First-principles data

With r2SCAN+U, we obtain for Ca3Cr2Se6O18 (#167) a total magnetic moment of 6.00 μB/formula unit. With r2SCAN meta-GGA, we obtain for intermetallic RuRh4 (#166) a total magnetic moment of 0.00 μB/formula unit.